{"formula": "AlSi4C4N", "sg": "No. 156", "case": "compare: mixture", "xc": "DFT (PBEsol)", "Eg (PBEsol) [eV]": 1.44}